Simulation summary

Calculations on CaInBr3 [Cmcm] with r²SCAN yield a unit cell volume of 656.4 Å³, a number of formula units Z of 4 and a volume per atom of 32.82 Å³.
With r2SCAN+U, we obtain for sodium cuprate(III) [Cmcm] a unit cell volume (16 atoms) of 205.9 Å³.
With r2SCAN+U, we obtain for LiGaVO₄ [C2/c] a unit cell volume of 283.6 Å³ and a number of formula units Z of 4.
Calculations on La₆Sb₃Se₂S [C2/m] with GGA-PBEsol yield a unit cell volume of 724.7 Å³, a number of atoms in the cell of 24 and a volume per atom of 30.20 Å³.
With LDA, we obtain for Mg₂CdBN₃ [P6₃/mmc] a unit cell volume (14 atoms) of 187.3 Å³.
Calculations on Sc₂GeS [P4/nmm] with r²SCAN yield a unit cell volume (Z = 2) of 155.7 Å³.
Calculations on PdCu₂Si [P4/mmm] with GGA-PBEsol yield a unit cell volume (Z = 1) of 49.58 Å³.
Calculations on RuNi [P3m1] with r²SCAN yield a unit cell volume (6 atoms) of 73.18 Å³ and a volume per atom of 12.20 Å³.
With r²SCAN, we obtain for Pd₄Ag₃ [Immm] a unit cell volume (14 atoms) of 221.7 Å³.
Calculations on nickel with r²SCAN yield a unit cell volume of 42.17 Å³ and a number of atoms in the cell of 4.
With OFR2, we obtain for NbW [Cmme] a unit cell volume of 132.7 Å³, a number of formula units Z of 4 and a volume per atom of 16.58 Å³.
With LDA, we obtain for lithium metagermanate [Cmc2₁] a unit cell volume of 242.2 Å³ and a number of formula units Z of 4.